Computed values

Compound	Symmetry	System	experiment	Theory	Remark	Result
ordered Ga0.75Al0.25As0.25Sb0.75	Pmm2	-	-	DFT-HSE06	doubtful: it includes the strain energy of another functional's geometry	formation energy -0.31 eV/atom
AsGa6P2Sb3	P1	neutral Ga monovacancy (site 3 of 6), 24-atom cell, chemical potentials of the pure elements	-	DFT-PBEsol	doubtful	E_f 2.28 eV
BFS	Amm2	-	-	r2SCAN+rVV10	-	energy above the ground-state hull 62 meV per atom; crystal binding energy relative to isolated atoms 4.98 eV/atom; mass density 2.02 g cm⁻³
F6HgSn	R-3	tin-119 Mössbauer spectra	-	DFT-r2SCAN	-	δIS (Sn, rel. to CaSnO3 or SnO2) -0.28 mm/s; Sn Mössbauer ΔEQ 0.12 mm/s; Vzz at the Sn nucleus -1.44 ×10²¹ V/m²; electric field gradient asymmetry η at the tin nucleus 0.00
Ag2Zn5	C2/m	-	-	DFT-r2SCAN	-	small-sphere absorption in water over the 400–700 nm range 9.5 μm²/μm³; small-sphere absorption in water over the 700–1350 nm range 2.2 μm²/μm³
Cd[B(OH)4]2·2H2O	P2/c	-	-	DFT-HSE06	-	calculated bandgap 6.50 eV
AlHo2Ni2	Immm	-	-	DFT-r2SCAN	-	absorptive part of the interband relative permittivity at 0.5 eV 68; absorptive part of the interband relative permittivity at 0.75 eV 47; absorptive part of the interband relative permittivity at 1 eV 35; absorptive part of the interband relative permittivity at 1.25 eV 30; absorptive part of the interband relative permittivity at 1.5 eV 22; absorptive part of the interband relative permittivity at 2 eV 18
melt-quenched amorphous silicon-nitrogen-oxygen (36.4 at.% Si, 18.2 at.% N and 45.5 at.% O)	-	As substituting for Si, average over sites	-	DFT-HSE06	this method missed its lab check in oxides; a learned potential made the glass; HSE06 spreads holes too much in silica; often inside a band	vertical transition level (0 → +1) relative to the valence band maximum -0.01 eV; EC − Et, vertical transition 0 → +1 5.47 eV
C9H9F3N4O4	P-1	-	-	DFT-r2SCAN	-	r2SCAN Eg w/o SOC 3.52 eV
gupeiite (triiron silicide)	-	-	Debye temperature = 435 K	DFT-r2SCAN	metallic, and in good metals electrons carry most of the heat	κe at 300 K (Wiedemann–Franz, PBEsol) 28 W m-1 K-1; Pugh's ratio B/G 3.53; longitudinal speed of sound 5.73 km s⁻¹; shear-wave speed cs 2.60 km s⁻¹; Debye sound velocity vD 2.93 km s⁻¹; ΘD 391 K; κ_min 1.2 W m-1 K-1
V3CP	Cmcm	dilute O solute on C's site	-	DFT-r2SCAN	with a chemical potential of -1.08 eV for the replaced atom	solution energy referenced to the solute's elemental chemical potential -3.45 eV
VHfS3Se	P3m1	-	-	DFT (LDA)	-	net spin moment 0.17 μB per atom
CMoTi	R-3m	-	-	SevenNet-0 (machine-learned potential)	doubtful: the cell is unstable against strain in DFT	elastic stiffness constant C44 52.24 GPa; Poisson's ratio (Hill) 0.294; speed of sound (longitudinal, polycrystalline) 5.760 km s⁻¹; shear sound speed (polycrystalline) 3.110 km s⁻¹; θD from elastic constants 442.2 K
Ge2IrSr	Cmcm	-	-	DFT-r2SCAN	-	number of electrons in occupied 5d states per Ir atom 8.2; EF-referenced center of mass of the occupied Ir 5d partial DOS -2.99 eV; number of electrons in occupied 4s states per Ge atom 1.5; EF-referenced center of mass of the occupied Ge 4s partial DOS -8.67 eV; number of electrons in occupied 4p states per Ge atom 3.0; EF-referenced center of mass of the occupied Ge 4p partial DOS -3.26 eV
Ba2Sn	Pnma	-	-	HSE06 + spin-orbit coupling	-	ratio of electrical conductivity to relaxation time at 300 K without doping 0.00080 ×10¹⁸ per Ω m s; ratio of electrical conductivity to relaxation time at 600 K without doping 0.081 ×10¹⁸ per Ω m s; ratio of electrical conductivity to relaxation time at 900 K without doping 0.49 ×10¹⁸ per Ω m s
As2AuPd7	I4/mmm	-	-	DFT-r2SCAN	-	N(EF) with SOC 0.50 per eV per atom
matlockite-type bismuth(III) oxybromide	-	biaxially strained by -4.5% in the (001) plane, cell otherwise fixed	unstrained BiOBr (P4/nmm): band gap = 2.8 eV	HSE06+D3	-	calculated bandgap 3.48 eV
LuGaO3	P63cm	-	-	DFT-r2SCAN	signs depend on the cell's orientation	lattice contribution to the linear electro-optic coefficient r33 -0.61 pm/V; lattice contribution to the linear electro-optic coefficient r51 0.31 pm/V; lattice contribution to the linear electro-optic coefficient r13 -0.01 pm/V
CMg2Ni6	P4/mmm	-	-	DFT-r2SCAN	-	V/N 11.1 Å³ per atom
melt-quenched amorphous tantalum-oxygen (28.6 at.% Ta and 71.4 at.% O)	-	C substituting for O, average over sites	-	DFT-HSE06	this method failed its lab check; a learned potential made the glass	U_eff (q = +1) -0.11 eV; U_eff (q = 0) 0.38 eV; U_eff (q = -1) -0.60 eV
GaRh6V	P4/mmm	-	-	DFT-r2SCAN	-	closest Rh–Rh contact distance 2.64 angstrom; shortest V–Rh bond length 2.64 angstrom; shortest Rh–Ga bond length 2.68 angstrom
GeNi9Zn2	P4/mmm	-	-	DFT-r2SCAN	-	Ni 3d projected DOS at the Fermi level (states/eV per Ni atom) 0.65; Zn 3d projected DOS at the Fermi level (states/eV per Zn atom) 0.021; Ge 4s projected DOS at the Fermi level (states/eV per Ge atom) 0.069; Ge 4p projected DOS at the Fermi level (states/eV per Ge atom) 0.18
Ca8P5Se	I-4	-	-	DFT-r2SCAN	-	bare Drude plasma energy 1.64 eV; lowest plasmon excitation energy 14.82 eV; solar absorptance of an opaque sample 75 %; visible light transmission (VLT) through a 10 nm film 82 %; spectral width of the hyperbolic regime 0.00 eV; ⟨ε2^inter⟩ (800–2500 nm) 4.0
PtSn3Se4S4	P-3m1	temperature: 300	-	Boltzmann equation in r2SCAN+rVV10	-	orientation-averaged phonon thermal conductivity at 300 K from r²SCAN Boltzmann transport calculations 12.54 W m-1 K-1; mean relative phonon linewidth at 300 K (dispersion-corrected r2SCAN) 1.5 %; relative coherence contribution to the lattice thermal conductivity at 300 K (BTE, r2SCAN) 1.39 %